G0W0 with the Bethe-Salpeter equation (from r2SCAN) run on cristobalite-like boron phosphate finished: G0W0-BSE energy of the first direct exciton = 10.24 eV, theoretical electron–hole binding energy counted in the optical gap E_opt = 1.28 eV
G0W0 with the Bethe-Salpeter equation (from r2SCAN) run on Cs2NaGaH6 in No. 225 finished: G0W0-BSE energy of the first direct exciton = 3.21 eV, theoretical electron–hole binding energy counted in the optical gap E_opt = 0.39 eV
G0W0 with the Wannier-Mott model (from r2SCAN) run on LiZn2InSe4 in No. 121 finished: G0W0-BSE energy of the first direct exciton = 2.81 eV
G0W0 with the Bethe-Salpeter equation (from r2SCAN) run on lanthanum vanadate in No. 14 finished: G0W0-BSE energy of the first direct exciton = 4.32 eV, theoretical electron–hole binding energy counted in the optical gap E_opt = 1.52 eV
G0W0 with the Bethe-Salpeter equation (from r2SCAN) run on NaB2CN in No. 57 finished: G0W0-BSE energy of the first direct exciton = 2.37 eV, theoretical electron–hole binding energy counted in the optical gap E_opt = 0.24 eV
G0W0 with the Wannier-Mott model (from r2SCAN) run on BaSe in Cmcm finished: G0W0-BSE energy of the first direct exciton = 3.07 eV
G0W0 with the Wannier-Mott model (from r2SCAN) run on Na2BaSe2 in No. 164 finished: G0W0-BSE energy of the first direct exciton = 4.20 eV
G0W0 with the Bethe-Salpeter equation (from r2SCAN) run on Ruddlesden-Popper barium orthostannate in No. 139 finished: G0W0-BSE energy of the first direct exciton = 4.81 eV, theoretical electron–hole binding energy counted in the optical gap E_opt = 0.37 eV